## orthorhombic VI₂Br (Amm2, orthorhombic)
r2SCAN+U+rVV10 results
me* along b: 5.2 mₑ
c-axis electron effective mass: 9.2 mₑ
electron effective mass along a: 44 mₑ

## tetragonal LuSb₂O₄I (P4/mmm, tetragonal)
r2SCAN meta-GGA results
effective mass of conduction electrons within the a–b plane: 0.19 mₑ
c-axis electron effective mass: 0.37 mₑ

## monoclinic Cs₃YF₇ (Cm, monoclinic)
r2SCAN meta-GGA results
me* at 20° from a: 5.6 mₑ
me* along b: 6.1 mₑ
electron effective mass me* at 20° from the (001) normal: 13 mₑ

## hexagonal CsErS₂ (P6₃/mmc, hexagonal)
r2SCAN+rVV10 results
effective mass of conduction electrons within the a–b plane: 0.45 mₑ
c-axis electron effective mass: 0.53 mₑ

## monoclinic RaMnCl₅ (Cc, monoclinic)
r2SCAN+U+rVV10 results
me* along b: 1.4 mₑ

## monoclinic Na₄Sn₃S₈ (C2/c, monoclinic)
r2SCAN meta-GGA results
effective mass of electrons at an angle of 11° to [101]: 0.29 mₑ
me* along b: 0.40 mₑ
effective mass of electrons at an angle of 14° to [101̄]: 0.55 mₑ

## monoclinic K₂Tl₂P₂S₆ (C2/m, monoclinic)
r2SCAN+rVV10 results
c-axis electron effective mass: 0.49 mₑ
me* along b: 0.66 mₑ
electron effective mass perpendicular to the bc plane: 1.6 mₑ

## triclinic K₂AtBr₅ (P1̄, triclinic)
r2SCAN+rVV10 results
electron eff. mass (25° off the (100) normal): 0.30 mₑ
me* along b: 20 mₑ

## orthorhombic AgTaS₃ (Pnma, orthorhombic)
r2SCAN meta-GGA results
me* along b: 0.57 mₑ
c-axis electron effective mass: 24 mₑ
electron effective mass along a: 33 mₑ

## monoclinic RbHgPdF₆ (C2, monoclinic)
r2SCAN meta-GGA results
effective mass of electrons at an angle of 2° to [101]: 18 mₑ
me* along b: 47 mₑ

## monoclinic Sb₃SBr₇ (Cm, monoclinic)
r2SCAN+rVV10 results
me* along b: 0.34 mₑ
electron effective mass me* at 6° from the (001) normal: 0.37 mₑ
me* at 6° from a: 1.3 mₑ

## triclinic C₃₀H₂₀Cd₃N₁₄S₁₂ (P1̄, triclinic)
r2SCAN+rVV10 results
effective mass of electrons at an angle of 13° to [111̄]: 22 mₑ

## trigonal CsBiVCl₆ (P312, trigonal)
r2SCAN+U+rVV10 results
effective mass of conduction electrons within the a–b plane: 4.9 mₑ
c-axis electron effective mass: 5.9 mₑ

## C3H6Cl4CuN2O (P21/c)
r2SCAN+rVV10 results
me* (4° from [001]): 31 mₑ

## weberite-type Nd₃NbO₇ (Cmcm, orthorhombic)
r2SCAN meta-GGA results
c-axis electron effective mass: 0.95 mₑ
electron effective mass along a: 27 mₑ

## monoclinic CsK₂TcBr₈ (P2/m, monoclinic)
r2SCAN+rVV10 results
electron effective mass along a: 0.023 mₑ
me* along b: 28 mₑ
me* (⊥ ab): 48 mₑ

## C13H11N3O2S (P-1)
r2SCAN+rVV10 results
effective mass of electrons at an angle of 8° to [101̄]: 3.2 mₑ
electron effective mass at 8° from the b axis: 8.7 mₑ

## SrNi2S4 (P21/m)
r2SCAN meta-GGA results
electron eff. mass (16° off the (100) normal): 0.57 mₑ
me* along b: 1.5 mₑ
me* (16° from [001]): 1.6 mₑ

## tetragonal Sr₂NF (I4₁/amd, tetragonal)
r2SCAN meta-GGA results
effective mass of conduction electrons within the a–b plane: 0.39 mₑ
c-axis electron effective mass: 0.26 mₑ

## monoclinic Rb₂CuAsO₄ (P2₁/m, monoclinic)
r2SCAN meta-GGA results
electron effective mass me* at 15° from the (001) normal: 0.53 mₑ
me* along b: 0.69 mₑ
me* at 15° from a: 0.82 mₑ

## tetragonal ordered Cd₀.₅Zn₀.₅Te (I4̄2d, tetragonal)
r2SCAN+rVV10 results
effective mass of conduction electrons within the a–b plane: 0.11 mₑ
c-axis electron effective mass: 0.11 mₑ

## tetragonal Na₂AsH (I4mm, tetragonal)
r2SCAN meta-GGA results
effective mass of conduction electrons within the a–b plane: 0.18 mₑ
c-axis electron effective mass: 0.37 mₑ

## hexagonal FrCaI₃ (P6₃/mmc, hexagonal)
r2SCAN+rVV10 results
effective mass of conduction electrons within the a–b plane: 1.1 mₑ
c-axis electron effective mass: 0.46 mₑ

## monoclinic Ca₄PCl₅ (C2/m, monoclinic)
r2SCAN+rVV10 results
me* along b: 0.34 mₑ
c-axis electron effective mass: 0.44 mₑ
electron effective mass perpendicular to the bc plane: 11 mₑ